According to DFT (r2SCAN), Ba2AgCoN2 (Pmmm) has a shear modulus μ of 32 GPa and a Young's modulus (Y) of 84 GPa.
At the r2SCAN+rVV10 with HSE06 band edges level, a S substitutional on O in SrSeO3 (strontium selenite) (P2_1/c) (site 4e, (x, y, z) = (0.35, -0.06, 0.77), μ limit with the lowest defect E_form) (remark: further charges may be stable) shows a formation energy in the +2 charge state with the Fermi level at the valence band maximum of 2.16 eV, a formation energy in the +1 charge state with the Fermi level at the valence band maximum of 2.31 eV and a formation energy in the 0 charge state with the Fermi level at the valence band maximum of 3.33 eV.
According to r2SCAN shifted to the HSE06 gap, half-Heusler titanium nickel stannide has a linear absorption coefficient (direct transitions, 589 nm) of 63 per μm and an ideal solar cell efficiency for a 0.5 μm thick absorber with direct absorption only of 7.3 %.
At the a dielectric-dependent hybrid + SOC level, CaZrO3/LaSc0.75Al0.25O3, pseudomorphic on LaSc0.75Al0.25O3(001) shows a valence band offset (first layer relative to the second layer) of -0.535 eV, a calculated band gap of the first layer of 6.180 eV and a calculated band gap of the second layer of 6.285 eV.